Calculated properties

| Formula | Space group | Method | Incompressibility K [GPa] |
|---|---|---|---|
| intermetallic Ni5Cu2Sn | I4/mmm | r²SCAN | 177 |
| La4YSn3 | I4/mcm | r²SCAN | 47.3 |